| Crystal | Symmetry | System | Theory | Result |
|---|---|---|---|---|
| Li7SbTe2 | Cmcm | - | r2SCAN+rVV10 | density 3.43 g/cm³; cohesion energy 2.89 eV/atom |
| AcCoBr | P-3m1 | double counting: following, kelvin: 600 | PBEsol+DMFT at 600 K, paramagnetic | DMFT spectral gap in the paramagnetic state 0.0 eV; mass enhancement m*/m from DFT+DMFT 1.7; DMFT Sommerfeld coefficient per mole of formula units 13.4 mJ/(mol K²); maximum persistent local magnetic moment along one axis in the paramagnetic state (DMFT) 0.4 μ_B; maximum root-mean-square z component of the instantaneous local moment in DMFT 1.44 μ_B |